Computed values

Cd₄BeSe₅ (space group I-4) by r²SCAN+rVV10 shifted to the HSE06 gap => refractive index at 589 nm (E ⊥ c) 2.77, refractive index n_c at 589 nm 2.79
PtTe₂ on a 4H-SiC(0001) substrate by r2SCAN => interface energy per unit area 0.88 J m-2
Sr5BiAs2 (space group I4/mcm) by r²SCAN+rVV10 => Pugh ratio (K/G) 1.33, longitudinal wave speed c_L 3.75 km/s, transverse acoustic velocity 2.30 km/s, mean acoustic wave velocity 2.54 km/s, θ_D 234 K, κ_min 0.45 W/m·K
Ba₃SiO (space group I4/mcm) by r2SCAN => E_form -1.39 eV atom⁻¹
RhIn3 (space group P42/mnm) by r2SCAN => electrical resistivity at 300 K 71.0 uOhm cm
NaBiSe₂ (space group C2/c) by r²SCAN+rVV10 => magnetic moment 0.00 μB/atom
ZnPt₃O₆ (space group Cmmm), holes in the valence band by r²SCAN with spin–orbit coupling (remark: The undoped crystal's own electrons and holes change the coefficient by 10 μV/K or more up to 10¹⁹ per cm³ at 600 K and up to 10²⁰ at 900 K, and the second set's often at heavier doping and lower temperature too. Those values hang on the gap, and on giving electrons and holes the same relaxation time. r2SCAN usually makes a gap too narrow. HSE06 gives these bands a gap of 1.12 eV) => peak thermoelectric power factor per relaxation time at 300 K 40 ×10¹⁰ W/(m K² s), peak thermoelectric power factor per relaxation time at 600 K 56 ×10¹⁰ W/(m K² s), peak thermoelectric power factor per relaxation time at 900 K 67 ×10¹⁰ W/(m K² s)
BaSrMgSbP (space group Cmc2₁), calculated at 300 K by r²SCAN+rVV10 => 50% quantile of the κ_L-weighted phonon frequency distribution for a 100 nm grain size 53 1/cm, 90% quantile of the κ_L-weighted phonon frequency distribution for a 100 nm grain size 161 1/cm
Li₂Ga (space group Cmcm), -2% [010] uniaxial strain by HSE06 => D(E) averaged from about 0.2 eV below to about 0.2 eV above E_F 0.195 states/eV per atom, E(ε) − E(0) 0.924 meV/atom, stress along the uniaxial loading direction (positive for tension) -1.006 GPa
OsSbS (space group P2₁/c), (100) slab, outermost layer S, subsurface Os, from the bulk band edges by r2SCAN => surface electron affinity (EA) 3.79 eV
β-ruthenium tetraphosphide (space group P-1) by OFR2 => computed VBM–CBM gap 1.15 eV [expt.: band gap = 0.64 eV (h, triclinic, powder, 400 to 550 K, thermal gap, twice the resistivity activation energy, resistivity vs temperature)]
Na2TlPuO6 (space group P21/c) by r2SCAN => nearest-neighbour Pu–O distance 1.91 Å, nearest-neighbour Tl–O distance 2.03 Å, nearest-neighbour Na–O distance 2.34 Å
BaCu₂Zn (space group R-3m) by r2SCAN => hyperbolic bandwidth 0.00 eV, average interband ε₂ between 800 and 2500 nm 27
Mg₇Ag (space group Fm-3m) by r2SCAN => L* value 95, a* 0.00, colour coordinate b* -1, C*_ab 1
HfAu₂Zn, (110)-oriented film, thickness ≈ 9 Å, Zr substituted for the outermost Hf by PBEsol => work function 4.55 eV
Sr₂GdPaO₆ (space group Fm-3m) by r2SCAN => computed smallest direct gap 3.52 eV, computed E_g^SOC 3.14 eV
Sr₃ZnPtO₆ (space group R-3c), V(Pt), in the growth regime where the defect forms most readily by r²SCAN with HSE06 band edges (remark: further charges may be stable) => formation energy ΔE_f with the Fermi level at the center of the bandgap 0.56 eV
InVSbO₆ (space group C2/c) by r²SCAN+U => electric field gradient V_zz at In 5.97 ×10²¹ V/m², η_Q(In) 0.80, In quadrupolar coupling constant C_Q (absolute value) 111 MHz, highest ν_NQR(In) 17.6 MHz, electric field gradient V_zz at V 6.82 ×10²¹ V/m², η_Q(V) 0.05
WC-type ruthenium monoboride by LAK => mean atomic volume 10.3 Å³/atom
MgZn₂N₂ (space group P-3m1), Zn(N) by r²SCAN with HSE06 band edges (remark: further charges may be stable) => free-to-bound emission linewidth at 300 K (hole capture in charge state +2) 0.41 eV
C₁₆H₁₁F₃O (space group P-1) by HSE06 => computed VBM–CBM gap 3.35 eV
BaTiPt (space group P4/nmm) by r2SCAN => N(E_F) 1.24 per eV per atom
MgZn₂O₃ (space group P-3m1) by r2SCAN => elastic constant C11 319 GPa, elastic constant C12 122 GPa, elastic constant C13 109 GPa, elastic constant C33 334 GPa, elastic constant C44 72.4 GPa, elastic constant C14 -25.0 GPa
Sr₂SnSbP (space group P2₁/m), holes in the valence band by HSE06 with spin–orbit coupling => thermopower S with 1e+18 carriers/cm³ at 600 K 659 uV/K, thermopower S with 1e+19 carriers/cm³ at 600 K 463 uV/K, thermopower S with 1e+20 carriers/cm³ at 600 K 264 uV/K, thermopower S with 1e+21 carriers/cm³ at 600 K 63 uV/K